Q: What does HSE06 give for LaNO2Th in P3m1?
A: The enthalpy of formation is -2.92 eV/atom.

Q: What does r²SCAN give for Hf3B2N2 in R-3m?
A: The enthalpy of formation is -1.53 eV/atom.

Q: What does HSE06 give for O6SbScZn2 in R3?
A: The enthalpy of formation is -2.05 eV/atom.

Task: estimate the r2SCAN+rVV10 result for BaPt2 in P6/mmm.
Answer: enthalpy of formation -0.79 eV/atom

Task: estimate the r²SCAN result for CaCeO8Ta2 in P2 (treated as non-magnetic).
Answer: enthalpy of formation -3.36 eV/atom

Task: estimate the r2SCAN+U result for CeMn3Ru4O12 in Im-3.
Answer: enthalpy of formation -1.81 eV/atom

Q: What does r²SCAN give for HoZn3 in Pnma?
A: The enthalpy of formation is -0.41 eV/atom.

Q: What does r2SCAN+rVV10 give for GeO5Pb3 in P1?
A: The enthalpy of formation is -1.51 eV/atom.